TiTaW14 (Cmmm) by r2SCAN meta-GGA => unscreened plasma energy of free electrons 5.98 eV, least unscreened plasma energy over polarisations 5.83 eV, plasmonic quality −ε1/ε2 at 633 nm 0.06, sunlight absorbed by an opaque piece 37 %, daylight through a 10 nm film 19 %, width of hyperbolic range 0.00 eV
Sc3SnN2 (P63/mmc), (10-12) surface by r2SCAN meta-GGA => surface energy 1.48 J/m2
AgIn3Sb2Te2 (P-4m2), Cd substituting for In (next to 2 Sb and 2 Te), 1 in 12 by PET-OMat-S (machine-learned potential) => substitution energy 0.26 eV
BaCa2Ti2H14 (#139), at 300 kelvin by r2SCAN meta-GGA => lattice thermal conductivity (a) 7.9 W/(m K), lattice thermal conductivity (b) 7.9 W/(m K), lattice thermal conductivity (c) 8.0 W/(m K)
methylammonium hexafluorosilicate (C2H12F6N2Si) (#58) by r2SCAN+rVV10 => mean Bader basin volume (N) 13.3 Å³, mean Bader basin volume (H) 4.2 Å³, mean Bader basin volume (Si) 2.3 Å³, mean Bader basin volume (C) 9.1 Å³, mean Bader basin volume (F) 14.7 Å³
Cu4Au (#71) by r2SCAN meta-GGA => reflectance (450 nm) 58 %, reflectance (550 nm) 65 %, reflectance (633 nm) 70 %, reflectance (650 nm) 71 %
Ba2PuNbO6 (#12) by r2SCAN+U => quadrupole coupling size (Nb) 5.27 MHz, highest NQR line (Nb) 0.870 MHz
cubic GaP(100) covered by tetragonal SnO(001) by r2SCAN+rVV10 with HSE06 band edges => valence offset (film less substrate) 0.00246 eV, conduction offset (film less substrate) -1.97 eV
TiMnRhGe (F-43m) by r2SCAN meta-GGA => r2SCAN gap without the coupling 0.40 eV
Ba3GeO5 (#140), n-type conduction by HSE06+SOC => highest power factor over relaxation time (with a coefficient of at least 100 microvolt per K, 300 K) 2.6 ×10¹⁰ W/(m K² s)
Zn5O4S (#62) by r2SCAN meta-GGA => volume 11.4 Å³/atom
BaPr2CoS5 (#140) by r2SCAN meta-GGA => largest spin moment within a sphere without 4f moments 2.26 μB
Ca2Ge7O16 (#117) by r2SCAN meta-GGA => highest polar longitudinal frequency 883 cm-1
Ge2Sb2TeSe4 glass by r2SCAN+rVV10 (remark: a learned potential made the glass; this method failed its lab check; its conductivities tend to be low) => Allen-Feldman thermal conductivity (100 K) 0.133 W/(m K), Allen-Feldman thermal conductivity (150 K) 0.139 W/(m K), Allen-Feldman thermal conductivity (200 K) 0.142 W/(m K), Allen-Feldman thermal conductivity (250 K) 0.144 W/(m K), Allen-Feldman thermal conductivity (400 K) 0.145 W/(m K), Allen-Feldman thermal conductivity (500 K) 0.146 W/(m K)
zinc telluride (ZnTe) (#216), O replacing Te by r2SCAN+rVV10 with HSE06 band edges => transition level above valence band (0/-1) 1.69 eV, transition level below conduction band (0/-1) 0.63 eV
PdPtSn2S8 (#2), biaxially strained by +2.4% in the (100) plane by PBEsol+DMFT => computed band gap 0.53 eV